{"compound": "calcite-type MnCO3", "system": "+2% uniaxial strain along [0001]", "method": "r2SCAN", "CBM effective mass [m₀]": 1.42}
{"compound": "MgZr2F10", "space_group": "C2/c", "method": "r2SCAN", "formation energy from the elements [eV per atom]": -3.96}
{"compound": "Sr2HfZrO6", "space_group": "Pm", "method": "HSE06", "lowest Γ-point phonon frequency excluding acoustic modes (imaginary reported as negative) [1/cm]": 51.11}
{"compound": "CrBr2 (001)", "space_group": "P42/mnm", "system": "9.4 Å film", "method": "r2SCAN", "maximum local spin moment [Bohr magnetons]": 3.683}